Simulation summary

Compound; Symmetry; Case; Theory; Remark; Result
Ag2Ga2SeTe3; #5; -; r2SCAN+rVV10; -; bulk modulus B0 52 GPa
Cd2LuSbO6; C2/m; -; r2SCAN meta-GGA; doubtful; orientationally averaged effective hole mass (harmonic average) 2.147 m0
Sr2MnSnO6; Fm-3m; -; r2SCAN+U; -; "nearest-neighbour bond length d(Mn–O) 1.90 angstrom; nearest-neighbour bond length d(Sn–O) 2.03 angstrom; nearest-neighbour bond length d(Sr–O) 2.78 angstrom"
Br8KLiNp2; #2; -; r2SCAN+rVV10 shifted to the HSE06 gap; -; "index of refraction at 35° to the a-axis for a wavelength of 589 nm 1.79; n(589 nm) at 43° from the b axis 1.86; refractive index (589 nm, 21° from c) 1.92"
AsC2STi4; #187; -; r2SCAN meta-GGA; -; "reflectance dip wavelength 710 nm; dip reflectivity R_dip 48 %"
Ca5Pt2Sn; #140; -; r2SCAN meta-GGA; -; "imaginary dielectric function ε2 (interband only) at 0.5 eV 50; imaginary dielectric function ε2 (interband only) at 0.75 eV 26; imaginary dielectric function ε2 (interband only) at 1 eV 11; imaginary dielectric function ε2 (interband only) at 1.25 eV 10; imaginary dielectric function ε2 (interband only) at 1.5 eV 17; imaginary dielectric function ε2 (interband only) at 2 eV 16"
Al4Fe2Mn; #166; at 20 GPa; DFT (PBEsol); doubtful; "a-axis lattice constant 4.003 angstrom; lattice parameter c 17.70 angstrom; mass density 5.567 g/cm^3; mean NN distance 2.342 angstrom; shortest center-to-vertex distance in the Mn coordination polyhedron 2.404 angstrom; d_max from Mn to its first coordination shell 2.621 angstrom"
CsPrS2; R-3m; interstitial Cs, in the growth that favours it most; r2SCAN+rVV10 with HSE06 band edges; -; "formation energy at the VBM for charge state +1 -0.35 eV; formation energy at the VBM for charge state 0 2.61 eV"
argutite (germanium(IV) oxide); -; nearest-neighbor F_O–F_O pair; HSE06 hybrid DFT; -; magnetic moment (q = +2) 0 μ_B
NpPbRb2S4; #10; -; r2SCAN+rVV10 shifted to the HSE06 gap; -; "computed offset of the absorption onset above the band gap 0.14 eV; photon energy at which the direct absorption coefficient reaches 10 μm⁻¹ 3.63 eV; α at 589 nm (direct transitions only) 2.7 per μm; theoretical maximum power conversion efficiency of a 0.5 μm thick solar cell from direct absorption 21.2 %"
C4Te6; #14; -; DSH; -; computed band gap 1.04 eV
Hf2LiTi; #123; -; DFT (PBEsol); -; bulk modulus B0 58 GPa
C24H34CoN2O10; P-1; -; HSE06 hybrid DFT; -; computed band gap 4.22 eV
Al2Cs2O9P2; #2; p-type conduction; r2SCAN + spin-orbit coupling; The holes are so heavy that they may hop rather than move in bands, which the calculation assumes; "Seebeck coefficient at 900 K and a carrier concentration of 1e+18 cm⁻³ 848 μV/K; Seebeck coefficient at 900 K and a carrier concentration of 1e+19 cm⁻³ 650 μV/K; Seebeck coefficient at 900 K and a carrier concentration of 1e+20 cm⁻³ 452 μV/K; Seebeck coefficient at 900 K and a carrier concentration of 1e+21 cm⁻³ 253 μV/K"
Cs2NbI5Br; I4mm; -; r2SCAN+rVV10; -; "electron occupation of the 4p subshell per bromine atom 5.3; bromine 4p band centre (filled states only, valence band top at zero) -3.29 eV"
Mg2Cu3P; R-3m; -; LDA (VWN); -; electronic density of states near the Fermi level (within about 0.2 eV) 0.264 states/eV per atom